DFT results

formula, space group, functional, result
SnSe, P63/mmc, rev-vdW-DF2, unit cell volume 110.7 Å³; number of formula units Z 2
rhombohedral ScHf2In2N2, R-3m, DFT (r2SCAN), conventional cell volume (hexagonal axes) 343.1 Å³; number of formula units Z 3
rhombohedral WTiC, R3m, DFT (PBEsol), unit cell volume (hexagonal axes) 111.9 Å³; number of formula units Z 3
monoclinic Sr3CoIrO6, C2/c, r²SCAN+U, unit-cell volume 595.8 Å³; number of atoms in the cell 44; volume per atom 13.54 Å³
Rb2KIrH6, Fm-3m, DFT (r2SCAN), volume of the conventional unit cell (Z = 4) 624.4 Å³; volume per atom 15.61 Å³
triclinic Li7In, P-1, DFT (r2SCAN), volume of the unit cell 154.8 Å³; number of atoms in the cell 8; volume per atom 19.34 Å³
MgMnGe, P4/nmm, r²SCAN+rVV10, volume of the conventional unit cell 104.0 Å³; number of formula units Z 2; volume per atom 17.34 Å³
CClN, Pmmn, r²SCAN+D3(BJ), conventional cell volume (6 atoms) 117.5 Å³
monoclinic V2PtNiSi4, Pm, PET-OMat-S (machine-learned potential), unit cell volume 111.6 Å³; number of formula units Z 1
rhombohedral Er7IrI12, R-3, r²SCAN+rVV10, cell volume (hexagonal axes) 2164 Å³; number of formula units Z 3
NiGe2, Pnnm, MS-PBEl, unit cell volume (Z = 2) 90.73 Å³
K2Tl3InBr6, C2, DFT (r2SCAN), unit cell volume (24 atoms) 883.2 Å³